## Au3In5Y2 (Cmc21, no. 36)
r2SCAN results
cell volume: 905.6 Å³
number of formula units Z: 4